DFT results

Crystal & Symmetry & System & experiment & Functional & Remark & Result \\
\hline
Sn2S3 & P21/m & - & - & r²SCAN+rVV10 & without LO-TO splitting & top optical phonon 312 cm-1 \\
silicon-I & - & Se-Al pair (Se_Si–Al_Si) & - & HSE06 & - & net spin moment (charge +1) 0 μB; net spin moment (charge 0) 1 μB \\
KAg2 & P63/mmc & - & - & r2SCAN & - & elastic constant (C11) 63.9 GPa; elastic constant (C12) 27.2 GPa; elastic constant (C13) 24.7 GPa; elastic constant (C33) 62.5 GPa; elastic constant (C44) 15.4 GPa \\
cesium hexafluorostannate & Fm-3m, cubic & - & - & HISS & - & computed band gap 9.35 eV \\
cubic BAs & F-43m & -1.5% uniaxial strain along [001] & unstrained BAs (cubic, F-43m): band gap 1.81 eV & AM05 & - & computed band gap 0.84 eV \\
As2BaSn2 & P42mc, tetragonal & - & - & r²SCAN+rVV10 & - & density 5.54 g/cm³; energy above competing phases 44 meV/atom; cohesive energy 3.67 eV/atom \\
Ir5Nb4Zn & P4/mmm, tetragonal & - & - & r2SCAN & - & states at the Fermi level per eV per atom of its element (Nb 4d) 0.97; states at the Fermi level per eV per atom of its element (Ir 5d) 0.43; states at the Fermi level per eV per atom of its element (Zn 3d) 0.018 \\
Rh2Se4Sr & P-6, hexagonal & - & - & r2SCAN & - & energy of formation -0.94 eV/atom \\